## half-Heusler PtLuSb (space group F-43m, No. 216)
HSE06 with spin-orbit coupling results
band gap by HSE06 with spin-orbit coupling: 0.17 eV
inversion energy by HSE06 (negative if inverted): 0.17 eV
topological band gap by HSE06: 0.00 eV